Simulation summary

HfSeS (P3m1) by r2SCAN+rVV10 → one-dimensional r.m.s. amplitude of vibration of hafnium atoms at 298 K 0.094 Å, one-dimensional r.m.s. amplitude of vibration of selenium atoms at 298 K 0.091 Å, one-dimensional r.m.s. amplitude of vibration of sulfur atoms at 298 K 0.091 Å
ordered Mg0.5Zn0.5Se (P-4m2) by r2SCAN+rVV10 → one-dimensional r.m.s. amplitude of vibration of magnesium atoms at 298 K 0.120 Å, one-dimensional r.m.s. amplitude of vibration of zinc atoms at 298 K 0.121 Å, one-dimensional r.m.s. amplitude of vibration of selenium atoms at 298 K 0.108 Å
NaInSi2O6 (C2/c) by DFT (r2SCAN) → one-dimensional r.m.s. amplitude of vibration of sodium atoms at 298 K 0.131 Å, one-dimensional r.m.s. amplitude of vibration of indium atoms at 298 K 0.067 Å, one-dimensional r.m.s. amplitude of vibration of silicon atoms at 298 K 0.065 Å, one-dimensional r.m.s. amplitude of vibration of oxygen atoms at 298 K 0.085 Å
Sc2Ni2Sn (P4/mbm) by DFT (r2SCAN) → one-dimensional r.m.s. amplitude of vibration of scandium atoms at 298 K 0.085 Å, one-dimensional r.m.s. amplitude of vibration of nickel atoms at 298 K 0.096 Å, one-dimensional r.m.s. amplitude of vibration of tin atoms at 298 K 0.081 Å
EuCl3 (P2_1/m) by r2SCAN+rVV10 → one-dimensional r.m.s. amplitude of vibration of europium atoms at 298 K 0.106 Å, one-dimensional r.m.s. amplitude of vibration of chlorine atoms at 298 K 0.117 Å
Zn2PdF6 (P-31m) by DFT (r2SCAN) → one-dimensional r.m.s. amplitude of vibration of zinc atoms at 298 K 0.091 Å, one-dimensional r.m.s. amplitude of vibration of palladium atoms at 298 K 0.078 Å, one-dimensional r.m.s. amplitude of vibration of fluorine atoms at 298 K 0.107 Å
Hf2Ni (I4/mcm) by DFT (r2SCAN) → one-dimensional r.m.s. amplitude of vibration of hafnium atoms at 298 K 0.084 Å, one-dimensional r.m.s. amplitude of vibration of nickel atoms at 298 K 0.086 Å
Bi6TeO12 (R-3) by r2SCAN+rVV10 → one-dimensional r.m.s. amplitude of vibration of bismuth atoms at 298 K 0.083 Å, one-dimensional r.m.s. amplitude of vibration of tellurium atoms at 298 K 0.074 Å, one-dimensional r.m.s. amplitude of vibration of oxygen atoms at 298 K 0.106 Å
Lu2Ti2O7 (C2/m) by DFT (r2SCAN) → one-dimensional r.m.s. amplitude of vibration of lutetium atoms at 298 K 0.076 Å, one-dimensional r.m.s. amplitude of vibration of titanium atoms at 298 K 0.078 Å, one-dimensional r.m.s. amplitude of vibration of oxygen atoms at 298 K 0.102 Å
TlSr2NbO6 (P2_1/c) by DFT (r2SCAN) → one-dimensional r.m.s. amplitude of vibration of thallium atoms at 298 K 0.069 Å, one-dimensional r.m.s. amplitude of vibration of strontium atoms at 298 K 0.090 Å, one-dimensional r.m.s. amplitude of vibration of niobium atoms at 298 K 0.063 Å, one-dimensional r.m.s. amplitude of vibration of oxygen atoms at 298 K 0.097 Å
NaSnN (P6_3mc) by r2SCAN+rVV10 → one-dimensional r.m.s. amplitude of vibration of sodium atoms at 298 K 0.114 Å, one-dimensional r.m.s. amplitude of vibration of tin atoms at 298 K 0.079 Å, one-dimensional r.m.s. amplitude of vibration of nitrogen atoms at 298 K 0.087 Å
cubic Rb2GeF6 by DFT (r2SCAN) → one-dimensional r.m.s. amplitude of vibration of rubidium atoms at 298 K 0.152 Å, one-dimensional r.m.s. amplitude of vibration of germanium atoms at 298 K 0.132 Å, one-dimensional r.m.s. amplitude of vibration of fluorine atoms at 298 K 0.170 Å